Calculated properties

At the r2SCAN+U and HSE06 level, monoclinic strontium manganese hafnium nitride SrMnHfN3 in P2_1/m, #11 shows a maximum polar-mode LO frequency ωLO of 773 1/cm.

At the r2SCAN level, tetragonal yttrium ruthenium tin boride Y2Ru5SnB2 in P4/mbm, #127 shows a number of electrons in occupied 5p states per Sn atom of 2.7, a tin 5p band centre (filled states only, Fermi level at zero) of -3.42 eV, a number of electrons in occupied 2p states per B atom of 2.4 and a boron 2p band centre (filled states only, Fermi level at zero) of -3.56 eV.

According to r2SCAN, tetragonal intermetallic AgAl5 in P4/mmm, #123 has an Al–Al nearest-neighbor distance of 2.81 Å and a shortest Ag–Al bond length of 2.84 Å.

According to r2SCAN+rVV10 shifted to the HSE06 gap, monoclinic palladium tin oxide Pd2SnO6 in C2/m, #12 has a photon energy hν at the 1 per micron onset of direct absorption of 3.23 eV, a calculated absorption edge offset above Eg of 0.37 eV, a photon energy hν at the 10 per micron onset of direct absorption of 3.53 eV, a direct absorption coefficient at 589 nm of 0.00 per μm and an ideal solar conversion efficiency of a 0.5 micron thick PV cell without phonon-assisted absorption of 2.2 %.

At the r2SCAN+U level, Na2PuBr2Cl4 in C2/m shows a depth of the opposite-spin VBM below the overall VBM of 0.16 eV and a fully spin-polarised energy range at the bottom of the conduction band of 1.09 eV.

At the r2SCAN level, Hf2NiCu3 in P4mm shows a Hf 5d partial density of states at the Fermi level per eV per Hf atom of 0.54, a Ni 3d partial density of states at the Fermi level per eV per Ni atom of 0.22 and a Cu 3d partial density of states at the Fermi level per eV per Cu atom of 0.059.

According to r2SCAN+rVV10 with HSE06 band edges, H at an interstitial site in orthorhombic SrS3 (strontium trisulfide) in Aea2, #41 has an unpaired-electron count n_unp at a net charge of +1 of 0.00, an unpaired-electron count n_unp at a net charge of 0 of 1 and an unpaired-electron count n_unp at a net charge of -1 of 0.00.

At the HSE06 with spin–orbit coupling level, trigonal strontium aluminum silicide SrAl2Si2 in P-3m1, #164 shows a number density of carriers of each sign without doping at 300 K of 4.2e+19 cm^-3, a number density of carriers of each sign without doping at 600 K of 7.1e+19 cm^-3 and a number density of carriers of each sign without doping at 900 K of 1.1e+20 cm^-3.